Calculated properties

[r2SCAN] monoclinic Sc2PtGa in #11: orbital-resolved DOS at E_F for Sc 3d (eV⁻¹ per Sc atom) = 0.48, orbital-resolved DOS at E_F for Pt 5d (eV⁻¹ per Pt atom) = 0.12, orbital-resolved DOS at E_F for Ga 4s (eV⁻¹ per Ga atom) = 0.019, orbital-resolved DOS at E_F for Ga 4p (eV⁻¹ per Ga atom) = 0.39
[r²SCAN+rVV10] Ba4Pt2Cl in R-3m: orbital-resolved DOS at E_F for Ba 5d (eV⁻¹ per Ba atom) = 0.54, orbital-resolved DOS at E_F for Pt 5d (eV⁻¹ per Pt atom) = 0.032, orbital-resolved DOS at E_F for Cl 3p (eV⁻¹ per Cl atom) = 0.036
[r2SCAN] TiBe2 in Fd-3m: orbital-resolved DOS at E_F for Ti 3d (eV⁻¹ per Ti atom) = 0.64
[r2SCAN] monoclinic Sr4Pd2Cu in #8: orbital-resolved DOS at E_F for Sr 4d (eV⁻¹ per Sr atom) = 0.42, orbital-resolved DOS at E_F for Pd 4d (eV⁻¹ per Pd atom) = 0.066, orbital-resolved DOS at E_F for Cu 3d (eV⁻¹ per Cu atom) = 0.032